First-principles data

r²SCAN+SOC run on Ir2Ni in No. 62 finished: electronic density of states near the Fermi level (within about 0.4 eV) = 1.253 states/eV per atom
HSE06 run on NbRuTiW in No. 47, neutral Nb_Ru center, 32-atom cell finished: electronic density of states near the Fermi level (within about 0.4 eV) = 0.545 states/eV per atom
PBEsol run on SiTe2 in Pa-3 finished: electronic density of states near the Fermi level (within about 0.4 eV) = 0.558 states/eV per atom
HSE06 run on Ba2CoO6Pt in No. 225, Fe_Co center, 1 in 4 (remark: not the ground state) finished: electronic density of states near the Fermi level (within about 0.4 eV) = 0.144 states/eV per atom, spin polarisation near the Fermi level = -89.39 %, total spin magnetic moment of the cell = 21 Bohr magnetons, largest local spin magnetic moment μ_spin = 4.105 Bohr magnetons
PBEsol run on Bi2EuLi3S6 in No. 12 finished: electronic density of states near the Fermi level (within about 0.4 eV) = 0.793 states/eV per atom, spin polarisation near the Fermi level = 77.19 %, G_H = 23.97 GPa, E_Hill = 61.02 GPa, largest local spin magnetic moment μ_spin = 6.409 Bohr magnetons, Poisson's ratio (Voigt–Reuss–Hill average) = 0.273
PBEsol run on Au3Cu5Sn8 in No. 164, neutral H_i center, 48-atom cell finished: electronic density of states near the Fermi level (within about 0.4 eV) = 0.332 states/eV per atom
EV93 run on L1₁-ordered CuPt finished: electronic density of states near the Fermi level (within about 0.4 eV) = 0.529 states/eV per atom
HSE06 run on Ge2Se10Sn3 in No. 164, In_Sn center (site 2 of 2), 1 in 9 finished: electronic density of states near the Fermi level (within about 0.4 eV) = 0.271 states/eV per atom
vdW-DF2 run on Cu4ZnCdAl2Te8 in Amm2 finished: electronic density of states near the Fermi level (within about 0.4 eV) = 0.471 states/eV per atom
r²SCAN+SOC run on GaLa3Zn2 in No. 65 finished: electronic density of states near the Fermi level (within about 0.4 eV) = 0.896 states/eV per atom
PBEsol run on Pd2Pt9V in No. 123, Ni_Pt center (site 4 of 4), 1 in 36 finished: electronic density of states near the Fermi level (within about 0.4 eV) = 1.298 states/eV per atom
vdW-DF-cx run on Co3Ni in No. 194, Pt_Ni center, 1 in 6 finished: electronic density of states near the Fermi level (within about 0.4 eV) = 0.885 states/eV per atom, spin polarisation near the Fermi level = -54.77 %, total spin magnetic moment of the cell = 32.91 Bohr magnetons, largest local spin magnetic moment μ_spin = 1.649 Bohr magnetons
PBEsol run on AuPd2Sr4 in No. 160, R3m order with 50% unlike pairs finished: electronic density of states near the Fermi level (within about 0.4 eV) = 0.535 states/eV per atom, ΔE relative to the R-3m ordered structure (100% unlike pairs) = -8.880 meV per atom
HSE06 run on As2Mo2P in No. 8 finished: electronic density of states near the Fermi level (within about 0.4 eV) = 0.209 states/eV per atom
PBEsol run on SrIr2Ge2 in Fmmm finished: electronic density of states near the Fermi level (within about 0.4 eV) = 0.292 states/eV per atom
optPBE-vdW run on HfSe2SnTe2 in No. 12 finished: electronic density of states near the Fermi level (within about 0.4 eV) = 0.196 states/eV per atom